First-principles data

[SevenNet-0 (machine-learned potential)] hcp Ag [P63/mmc]: unit cell volume (2 atoms) = 36.19 Å³